formula & symmetry & case & functional & remark & result \\
\hline
Cs$_{4}$KLiFe$_{2}$F$_{12}$ & No. 166 & - & r2SCAN+U & - & field gradient Vzz (K) -0.33 ×10²¹ V/m²; field gradient's asymmetry (K) 0.00; quadrupole coupling size (K) 0.481 MHz; highest NQR line (K) 0.241 MHz; field gradient Vzz (Li) 0.095 ×10²¹ V/m²; field gradient's asymmetry (Li) 0.00 \\
hexagonal TaS$_{2}$(0001)/tetragonal CuAl$_{2}$(110) & - & - & r2SCAN+rVV10 & - & work of separation 1.22 J/m²; shortest distance across 2.33 Å; contact potential 1.54 eV \\
Cs$_{2}$KMnCl$_{6}$ & No. 139 & - & r2SCAN+U+rVV10 & - & field gradient Vzz (Cs) 2.20 ×10²¹ V/m²; field gradient's asymmetry (Cs) 0.00; quadrupole coupling size (Cs) 0.182 MHz; highest NQR line (Cs) 0.039 MHz; field gradient Vzz (K) -1.58 ×10²¹ V/m²; field gradient's asymmetry (K) 0.00 \\
InAlO3 & P63/mmc & interstitial P & r2SCAN, against HSE06's band edges & - & defect's donor level, below the conduction-band bottom 0.90 eV; defect's deepest level, from the nearer band edge 1.50 eV \\
TiO$_{2}$(100) (P4$_{2}$/mnm)/cubic PbSe(100) stack & - & - & r2SCAN+rVV10 with HSE06 band edges & - & valence offset (film less substrate) -3.07 eV \\
CuCdPdO$_{4}$ & No. 74 & - & r2SCAN+U & - & electrons per atom (filled shells, O 2p) 5.0; band centre from the valence band top (filled shells, O 2p) -3.31 eV \\
Na$_{5}$PbO$_{4}$ & No. 59 & - & DFT (r2SCAN) & - & energy above hull 71 meV/atom; cohesive energy 3.31 eV/atom; density 3.98 g/cm³; formation energy with spin-orbit coupling -1.336 eV/atom \\
zinc selenogallate & No. 111 & - & DFT-LDA & - & lowest optical phonon at the zone centre (negative if imaginary) 73.77 cm⁻¹ \\
GaN/AlGaN (37.5% Al) interface (substrate: Al$_{0.5625}$Ga$_{0.4375}$N(0001)) & - & - & HSE06 + SOC & - & electron barrier from the first layer into the second 0.437 eV; calculated first layer's gap 3.293 eV; calculated second layer's gap 4.073 eV \\
Ac$_{2}$CoSi$_{3}$ & No. 69 & - & DFT (r2SCAN) & - & states at the Fermi level 0.43 per eV per atom \\
scheelite LuNbO4 & I41/a & interstitial H & DD-RSH-CAM & - & transition level above valence band (+1/0) 4.82 eV; transition level below conduction band (+1/0) 1.65 eV; transition level above valence band (0/-1) 5.03 eV; transition level below conduction band (0/-1) 1.44 eV \\
SbSe & No. 44 & - & r2SCAN + SOC & The undoped crystal's own electrons and holes change the coefficient by 10 μV/K or more up to 10²⁰ per cm³ at 300 K, up to 10²⁰ at 600 K and up to 10²⁰ at 900 K, and the second set's often at heavier doping and lower temperature too. Those values, of which some even have their sign reversed, hang on the overlap, and on giving electrons and holes the same relaxation time. r2SCAN can close a real gap. HSE06 gives these bands a gap of 0.02 eV & undoped Seebeck coefficient (300 K) 37 μV/K; undoped Seebeck coefficient (600 K) 3 μV/K; undoped Seebeck coefficient (900 K) -19 μV/K \\
caesium pentafluorotellurate(IV) & No. 62 & holes & HSE06 + SOC & The holes are so heavy that they may hop rather than move in bands, which the calculation assumes & highest power factor over relaxation time (300 K) 5.9 ×10¹⁰ W/(m K² s); highest power factor over relaxation time (600 K) 7.3 ×10¹⁰ W/(m K² s); highest power factor over relaxation time (900 K) 8.3 ×10¹⁰ W/(m K² s) \\
Ga15RuSi16O48 & Cm & (010) surface & DFT (r2SCAN) & - & surface energy 1.54 J/m2 \\
Zn$_{5}$S$_{4}$Te & No. 156 & - & DFT (PBEsol) & - & lowest optical phonon at the zone centre (negative if imaginary) 22.53 cm⁻¹ \\
silver hexachlororhenate(IV) & No. 148 & - & r2SCAN+rVV10 & - & highest phonon frequency 350 cm-1; mean phonon frequency 158 cm-1; Debye temperature of the mean phonon frequency 302 K; widest phonon gap 78 cm-1; zero point energy 29.3 meV/atom; isochoric specific heat at 298 K 0.342 J/(g K) \\
Ba2MgHfSe5 & Cmc21 & (100) surface, ending in Ba2MgHfSe5 over Ba2MgHfSe5, from the bulk band edges & hybrid DFT (HSE06) & - & surface electron affinity 3.56 eV \\
Ti$_{5}$Sb & No. 65 & - & DFT (r2SCAN) & - & shear modulus 50.7 GPa; Young's modulus 132 GPa; Poisson ratio 0.30; density 5.61 g/cm³; hydrostatic bulk modulus 110 GPa; universal anisotropy index 2.7 \\
TiAlB$_{4}$ & No. 191 & -1.5% (11-20) biaxial strain & DFT (PBEsol) & - & density of states within about 0.4 eV of the Fermi level 0.197 states/eV per atom; energy relative to the unstrained cell 7.161 meV/atom; mean in-plane stress, positive in tension -9.081 GPa \\
Co$_{3}$Zn$_{5}$ & No. 69 & - & DFT (r2SCAN) & - & mean Bader charge (Co) -0.12 e; mean Bader charge (Zn) 0.07 e \\
K3Cd2SbO6 & C2/m & Sb on Cd's site, in the growth that favours it most & r2SCAN with HSE06 band edges & further charges may be stable & formation energy with Fermi level at valence band top (charge +3) -5.09 eV; formation energy with Fermi level at valence band top (charge +2) -2.95 eV \\
MgGeB$_{2}$O$_{6}$ & No. 15 & - & DFT (r2SCAN) & - & energy above hull 88 meV/atom; cohesive energy 5.89 eV/atom; density 4.09 g/cm³ \\
F-43m DyNiSb(100) on Pm-3m BaSnO3(100) & - & - & r2SCAN+rVV10 with HSE06 band edges & 4f levels left out & valence offset (film less substrate) 3.39 eV; conduction offset (film less substrate) 1.24 eV \\
C$_{22}$H$_{32}$Cl$_{2}$Cu$_{2}$N$_{6}$O$_{10}$ & No. 2 & - & r2SCAN+rVV10 & - & electrons per atom (filled shells, N 2p) 3.7; band centre from the valence band top (filled shells, N 2p) -5.81 eV; electrons per atom (filled shells, H 1s) 0.6; band centre from the valence band top (filled shells, H 1s) -6.21 eV; electrons per atom (filled shells, Cu 3d) 9.3; band centre from the valence band top (filled shells, Cu 3d) -2.61 eV \\
Sr$_{3}$VPO$_{8}$ & No. 160 & - & DFT (PBEsol) & - & formation energy -2.97 eV/atom \\
copper(II) hydroxide iodate & No. 62 & - & r2SCAN+rVV10 & - & isochoric specific heat at 298 K 0.473 J/(g K) \\
Ag$_{3}$Bi & No. 194 & - & DFT (r2SCAN) & - & permittivity at 633 nm (ε1) -10; permittivity at 633 nm (ε2) 20 \\
RbKAuAs & Amm2 & - & WC & - & calculated band gap 0.88 eV \\
YCuOSe & No. 129 & pressurized to 10 GPa & DFT (PBEsol) & - & static dielectric constant 15.7 \\
ClCuErO$_6$Te$_2$ & P2$_1$/c & - & r2SCAN shifted to the HSE06 gap & 4f levels left out & onset of direct absorption at 1 per μm 3.88 eV; calculated onset above band gap 0.02 eV; onset of direct absorption at 10 per μm 3.93 eV; direct absorption at 589 nm 0.00 per μm; efficiency of an ideal solar cell 0.5 μm thick by direct absorption 0.1 % \\
NiFe$_{2}$(PO$_{4}$)$_{2}$ & No. 4 & - & r2SCAN+U & - & electron density of states mass 14 m_e; effective density of conduction states at 300 K 1.3e+21 per cm³; distance to the next conduction band of its spin 0.17 eV; hole density of states mass 33 m_e; effective density of valence states at 300 K 4.7e+21 per cm³; distance to the next valence band of its spin 0.25 eV \\
MgGeSbAsO$_{8}$ & No. 8 & - & hybrid DFT (HSE06) & - & mean distance from Sb to its 4 nearest neighbours 1.865 Å; mean distance from As to its 4 nearest neighbours 1.699 Å \\